According to r2SCAN+U, monoclinic CsMoF5 in C2/c has a net moment per formula unit of 0.00 μB.